Simulation summary

When the Hf-Ni-Ru compound Hf₆NiRu₅ (Immm, no. 71) is calculated with r2SCAN meta-GGA, the hull distance is 43 meV atom⁻¹, the E_coh is 6.95 eV atom⁻¹, the density of states at the Fermi level is 0.23 per eV per atom, the Sommerfeld constant without mass enhancement is 6.4 mJ/(mol K²), the theoretical density is 13.51 g cm⁻³ and the heat of formation with spin-orbit effects included is -0.770 eV atom⁻¹.
When the Cu₁₀Sb₃ IMC is calculated with r2SCAN meta-GGA, the volumetric change from elements to compound is -11.7 %, the formation energy is 108.0 kJ/mol, the ΔE vs. competing phases is 108 kJ/mol, the E-modulus is 92.3 GPa, the B is 114 GPa and the elastic shear modulus is 34 GPa.
When the Nb-Ni-Al compound NbNiAl (I4mm, no. 107) is calculated with r2SCAN meta-GGA, the hull distance is 51 meV atom⁻¹, the E_coh is 5.34 eV atom⁻¹, the density of states at the Fermi level is 0.54 per eV per atom, the Sommerfeld constant without mass enhancement is 3.78 mJ/(mol K²) and the theoretical density is 7.05 g cm⁻³.
When BaPdPtAs₂ (barium palladium platinum arsenide) (I4/mmm, no. 139) is calculated with r2SCAN meta-GGA, the hull distance is 10 meV atom⁻¹, the E_coh is 4.40 eV atom⁻¹, the density of states at the Fermi level is 0.39 per eV per atom, the Sommerfeld constant without mass enhancement is 4.55 mJ/(mol K²), the theoretical density is 9.25 g cm⁻³ and the heat of formation with spin-orbit effects included is -0.881 eV atom⁻¹.
We ran r2SCAN meta-GGA on VCrB₄ (vanadium chromium boride) (P6/mmm, no. 191) and found that its hull distance is 0.0 meV atom⁻¹, its E_coh is 6.05 eV atom⁻¹, its density of states at the Fermi level is 0.32 per eV per atom, its Sommerfeld constant without mass enhancement is 4.56 mJ/(mol K²) and its theoretical density is 5.15 g cm⁻³.
When Ge(TeO₃)₂ (P2₁/c, no. 14) is calculated with r2SCAN meta-GGA, the heat capacity at constant volume (50 K) is 31.5 J/(mol K), the heat capacity at constant volume (100 K) is 71.1 J/(mol K), the heat capacity at constant volume (200 K) is 129.6 J/(mol K), the heat capacity at constant volume (298 K) is 164.7 J/(mol K), the heat capacity at constant volume (600 K) is 205.2 J/(mol K) and the heat capacity at constant volume (1000 K) is 216.9 J/(mol K).
When Zr2Pd3Pt4 (C2/m) is calculated with r2SCAN meta-GGA, the hull distance is 72 meV atom⁻¹, the E_coh is 6.02 eV atom⁻¹, the density of states at the Fermi level is 0.54 per eV per atom, the Sommerfeld constant without mass enhancement is 11.43 mJ/(mol K²), the theoretical density is 14.63 g cm⁻³ and the heat of formation with spin-orbit effects included is -0.841 eV atom⁻¹.
We ran PBEsol+DMFT on VS2 (R-3m) and found that its linear specific heat coefficient γ is 10.245 mJ/(mol K²).
When Mn2Sc2O7 (Fd-3m) is calculated with r²SCAN+U, the heat capacity at constant volume (50 K) is 19 J/(mol K), the heat capacity at constant volume (100 K) is 65 J/(mol K), the heat capacity at constant volume (200 K) is 150 J/(mol K), the heat capacity at constant volume (298 K) is 199 J/(mol K), the heat capacity at constant volume (600 K) is 251 J/(mol K) and the heat capacity at constant volume (1000 K) is 265 J/(mol K).
When the Ni-Pd-Ag compound Ni₂Pd₆Ag (P6̄m2, no. 187) is calculated with r2SCAN meta-GGA, the hull distance is 83 meV atom⁻¹, the E_coh is 4.04 eV atom⁻¹, the density of states at the Fermi level is 0.65 per eV per atom, the Sommerfeld constant without mass enhancement is 13.86 mJ/(mol K²) and the theoretical density is 10.88 g cm⁻³.
We ran r2SCAN meta-GGA on Zr₀.₆₈Si₀.₃₂ metallic glass (remark: a learned potential made the glass) and found that its density of states at the Fermi level is 0.76 per eV per atom and its bare linear-in-T coefficient of the electronic specific heat is 2.2 ×10⁻⁴ k_B/K per atom.
We ran r²SCAN+rVV10 on a-Ga₀.₆₆In₀.₃₄O₁.₅ (remark: a learned potential made the glass) and found that its vibrational entropy at 300 K is 2.43 k_B per atom and its zero-point vibrational energy (ZPVE) is 67.6 meV atom⁻¹.
When LiCrMo₂O₈ (lithium chromium molybdenum oxide) (P1̄, no. 2) is calculated with r²SCAN+U, the vibrational entropy at 50 K is 17 J/(mol K), the vibrational entropy at 100 K is 59 J/(mol K), the vibrational entropy at 200 K is 152 J/(mol K), the vibrational entropy at 298 K is 232 J/(mol K), the vibrational entropy at 600 K is 404 J/(mol K) and the vibrational entropy at 1000 K is 547 J/(mol K).
We ran r2SCAN meta-GGA on the Mg-Rh-Ag compound MgRhAg (P3m1, no. 156) and found that its hull distance is 111 meV atom⁻¹, its E_coh is 3.54 eV atom⁻¹, its density of states at the Fermi level is 0.44 per eV per atom, its Sommerfeld constant without mass enhancement is 3.09 mJ/(mol K²) and its theoretical density is 8.29 g cm⁻³.
When Ba3As2P (P-62m) is calculated with r²SCAN+rVV10, the heat capacity at constant volume (50 K) is 72.0 J/(mol K), the heat capacity at constant volume (100 K) is 117.0 J/(mol K), the heat capacity at constant volume (200 K) is 139.2 J/(mol K), the heat capacity at constant volume (298 K) is 144.6 J/(mol K), the heat capacity at constant volume (600 K) is 148.2 J/(mol K) and the heat capacity at constant volume (1000 K) is 149.4 J/(mol K).
When CsFeO₂ (cesium iron oxide) (Pbca, no. 61) (temperature: 300) is calculated with PET-OMat, anharmonic (SCPH), at 300 K, on a structure that the potential relaxed and DFT didn't, the equilibrium volume at 300 K (SCPH, MLIP) is 19.84 A^3/atom and the lattice vibrational entropy at T = 300 K (SCPH, ML force field) is 127.6 J/(mol K).